Calculated properties

compound & space group & method & result \\
\hline
Fe8PtNi3 & P-3m1 & EAM (force field) & unit cell volume 140.1 Å³; number of atoms in the cell 12 \\
Ge$_{5}$Si$_{4}$Sn & Cm, No. 8 & PET-OMat-S (machine-learned potential) & unit cell volume 465.9 Å³; number of formula units Z 2 \\
Li$_{14}$SnZn & P4/mmm, No. 123 & r²SCAN & unit cell volume (16 atoms) 300.3 Å³ \\
erbium orthoborate (ErBO$_{3}$) & R$\bar{3}$c, No. 167 & r²SCAN & unit cell volume (hexagonal axes) 344.7 Å³; number of atoms in the cell 30 \\
Co$_{5}$Mn$_{4}$Zn & P4/mmm, No. 123 & r²SCAN & unit cell volume 115.0 Å³; number of atoms in the cell 10; volume per atom 11.50 Å³ \\
Co$_{3}$RuSc$_{4}$ & P4/mmm, No. 123 & SevenNet-l3i5 (machine-learned potential) & unit cell volume (Z = 1) 124.5 Å³ \\
ordered Cs$_{1.5}$K$_{0.5}$Se$_{3}$ & Cm, No. 8 & LDA & unit cell volume 641.3 Å³; number of atoms in the cell 20 \\
BaCoNiP$_{2}$ & I$\bar{4}$m2, No. 119 & r²SCAN & unit cell volume 180.9 Å³; number of atoms in the cell 10 \\